Computed values

## tetragonal Li2BeSnSe4 (No. 82)
rev-vdW-DF2 results
unit cell volume: 369.2 Å³
number of formula units Z: 2
volume per atom: 23.08 Å³

## Chevrel-phase SrMo6S8
GGA-PBE results
unit cell volume (hexagonal axes): 868.0 Å³
number of formula units Z: 3

## monoclinic CaGeO3 (No. 15)
SevenNet-0 (machine-learned potential) results
unit cell volume: 557.0 Å³
number of atoms in the cell: 40

## CrP4 (C2/c)
PET-OMat-S (machine-learned potential) results
unit cell volume (Z = 4): 296.6 Å³
volume per atom: 14.83 Å³

## monoclinic PON (No. 9)
r²SCAN results
unit cell volume: 150.6 Å³
number of atoms in the cell: 12

## rhombohedral LiPO3NH3 (No. 146)
r²SCAN results
unit cell volume (hexagonal axes): 271.9 Å³
number of atoms in the cell: 27

## monoclinic Rb2HOCl (No. 11)
HSEsol results
unit cell volume (Z = 2): 234.4 Å³

## triclinic Cu5Sn4 (No. 1)
r²SCAN results
unit cell volume (27 atoms): 475.5 Å³
volume per atom: 17.61 Å³

## hexagonal HfRhGe (No. 189)
r²SCAN results
unit cell volume: 146.2 Å³
number of formula units Z: 3

## tetragonal Y5CoAg4 (No. 123)
GGA-PBEsol results
unit cell volume: 219.6 Å³
number of formula units Z: 1

## triclinic Co2Cu2Ni3 (No. 2)
MACE-MPA-0 (machine-learned potential) results
unit cell volume (7 atoms): 78.80 Å³

## triclinic C8H5BrO4 (No. 2)
r2SCAN+rVV10 results
unit cell volume (Z = 2): 380.2 Å³
volume per atom: 10.56 Å³

## triclinic HgSc2SeTe3 (No. 1)
GGA-PBEsol results
unit cell volume (Z = 1): 232.1 Å³
volume per atom: 33.16 Å³

## rhombohedral Cu5Si (No. 155)
HSE06 results
unit cell volume (hexagonal axes): 214.6 Å³
number of atoms in the cell: 18

## Sr3CdIrO6 (R-3c)
LDA results
unit cell volume (hexagonal axes): 887.8 Å³
number of formula units Z: 6
volume per atom: 13.45 Å³

## monoclinic HgZn2Se3 (No. 5)
LDA results
unit cell volume: 254.8 Å³
number of atoms in the cell: 12
volume per atom: 21.24 Å³

## tetragonal Ta2Ni4P (No. 136)
r²SCAN results
unit cell volume (Z = 2): 182.4 Å³

## rhombohedral Ni2CuAl4 (No. 166)
GGA-PBEsol results
unit cell volume (hexagonal axes): 308.6 Å³
number of atoms in the cell: 21

## CsNaHgSe2 (I-4m2)
GGA-PBEsol results
unit cell volume (10 atoms): 295.7 Å³

## Sc3In2N5 (C2/m)
PET-OMAD-S (machine-learned potential) results
unit cell volume: 234.5 Å³
number of formula units Z: 2

## rhombohedral InGaSe3 (No. 160)
rev-vdW-DF2 results
unit cell volume (hexagonal axes): 389.3 Å³
number of formula units Z: 3

## Ba2CdWO6 (I4/m)
PET-OMAD-S (machine-learned potential) results
unit cell volume (20 atoms): 289.0 Å³
volume per atom: 14.45 Å³

## trigonal Mg3Zn5S7Se (No. 156)
optB88-vdW results
unit cell volume (16 atoms): 343.5 Å³
volume per atom: 21.47 Å³

## tetragonal Zr2AgGa (No. 123)
HISS results
unit cell volume: 76.63 Å³
number of formula units Z: 1

## spinel NiRh2S4
optB88-vdW results
unit cell volume (Z = 8): 938.0 Å³

## L12 Pt3In (Pm-3m)
GGA-PBEsol results
unit cell volume: 63.66 Å³
number of formula units Z: 1

## hexagonal NbMoN2 (No. 194)
MACE-MPA-0 (machine-learned potential) results
unit cell volume (Z = 2): 83.13 Å³

## tetragonal LiSrAs (No. 129)
r²SCAN results
unit cell volume: 140.1 Å³
number of atoms in the cell: 6
volume per atom: 23.35 Å³

## trigonal PtAgCu2Al6 (No. 156)
r²SCAN results
unit cell volume: 157.3 Å³
number of atoms in the cell: 10

## hexagonal ZrMoN2 (No. 187)
GGA-PBEsol results
unit cell volume (Z = 1): 42.73 Å³

## MnFe8Pt2Pd (Amm2)
r²SCAN results
remark: not the ground state
unit cell volume (Z = 2): 319.6 Å³

## γ-CuBr (No. 216)
PET-MAD-S 1.6+D3(BJ) (machine-learned potential) results
unit cell volume: 176.7 Å³
number of formula units Z: 4